tetragonal InMg8 in I4/mmm by r²SCAN (remark: metallic, and in good metals electrons carry most of the heat) -> Pugh's ratio B/G 1.75, vl 5.38 km/s, shear sound velocity 3.06 km/s, average elastic wave velocity vm 3.41 km/s, ΘD 359 K, κ_min 0.80 W/m-K
triclinic C10H13NaO9 in P-1 by r²SCAN+rVV10 -> volume 9 Å³/atom
monoclinic Au8CuGe2 in C2/m by r²SCAN -> Ge 4p orbital occupancy per atom 2.9, mean energy of the filled germanium 4p states measured from the Fermi level -4.33 eV
orthorhombic IrLa2 in Pnma by r²SCAN -> width of the hyperbolic region 0.00 eV, interband ε2 averaged over 800–2500 nm 37
SrLa4Al4TiO15 in Cmmm by r²SCAN -> effective mass of electrons along the crystallographic c axis 0.97 m_e, electron effective mass along the a axis 21 m_e
Ta3V/amorphous HfO2 interface by r²SCAN with HSE06 band edges (remark: a learned potential made the glass; doubtful) -> Schottky barrier Φp 4.26 eV
La2(HPO3)3·2H2O in P-1 by r²SCAN -> ΔEf -2.1 eV per atom
tetragonal Ba3Si4 in P42/mnm by r²SCAN -> Pugh's ratio B/G 1.82, vl 3.95 km/s, shear sound velocity 2.23 km/s, average elastic wave velocity vm 2.48 km/s, ΘD 234 K, κ_min 0.47 W/m-K
MoFeRh2 in I4/mmm by r²SCAN -> shear modulus G 119 GPa, Young's modulus of elasticity 307 GPa, lateral contraction ratio ν 0.29, theoretical density 10.8 g/cm³, inverse volume compressibility 248 GPa, universal elastic anisotropy index 0.96
monoclinic B2Ni3Pt2 (101) surface in C2/m, spin polarization neglected by r²SCAN -> γ_surf 1.9 J/m^2
tetragonal Au5SbSn in P4/mmm by SCAN (remark: doubtful: it includes the strain energy of another functional's geometry) -> ΔEf 0.0 eV per atom
Sr7Zr(BO3)6 in R-3, Zr vacancy by HSE06 -> transition level ε(3-/2-) measured from the VBM 1.82 eV, transition level ε(3-/2-) measured down from the CBM 4.05 eV, transition level ε(4-/3-) measured from the VBM 2.10 eV, transition level ε(4-/3-) measured down from the CBM 3.76 eV